Li₂SiTeO₆ (space group C2, #5); r²SCAN+rVV10; unit cell volume 200.2 Å³; number of formula units Z 2
rhodium(III) oxide (Rh₂O₃) (space group R3̄c, #167); B3LYP; unit cell volume (hexagonal axes, Z = 6) 324.9 Å³; volume per atom 10.83 Å³
Ag2ZnO4 (space group I41/a); r²SCAN; unit cell volume (28 atoms) 323.6 Å³
CdRb₂Se₂O₆ (space group R3̄m, #166); PET-MAD-S 1.6 (machine-learned potential); unit cell volume (hexagonal axes, Z = 3) 564.5 Å³; volume per atom 17.11 Å³
LaIr2Ga2 (space group P4/nmm); HSE; unit cell volume 188.8 Å³; number of atoms in the cell 10
Zn₂SSe (space group R3̄m, #166); GGA-PBE; unit cell volume (hexagonal axes) 216.9 Å³; number of formula units Z 3
Fr3K2AgSbP (space group R3m); r²SCAN; unit cell volume (hexagonal axes, Z = 3) 959.9 Å³; volume per atom 40.00 Å³
Cs₂NiO₄ (space group C2/c, #15); r²SCAN+U; unit cell volume 629.7 Å³; number of formula units Z 4
Si3GeO8 (space group Immm); rigid-ion Morse (force field); unit cell volume 206.9 Å³; number of formula units Z 2; volume per atom 8.620 Å³
ZnMgNBr (space group Cmcm, #63); r²SCAN; unit cell volume 289.3 Å³; number of formula units Z 4
spinel zirconium(IV) nitride; GGA-PBE; unit cell volume 768.9 Å³; number of atoms in the cell 56; volume per atom 13.73 Å³
ordered KNa₀.₅Li₀.₅S (space group P4̄m2, #115); PET-OMat-S (machine-learned potential); unit cell volume 146.8 Å³; number of atoms in the cell 6